First-principles data

Formula & Space group & Method & Result \\
\hline
LiCo$_{4}$Mn$_{5}$Al$_{5}$P$_{5}$N$_{20}$ & I$\bar{4}$, tetragonal & r²SCAN & highest magnetic moment on any atom 3.71 Bohr magnetons; magnetization 0.34 T; absolute spin polarisation at the Fermi level 100 %; E(lowest non-FM order) − E(FM) -270 meV per magnetic atom \\
Cr$_{3}$MnAl$_{2}$ intermetallic & P4mm, tetragonal & r²SCAN & shear modulus of elasticity 84 GPa \\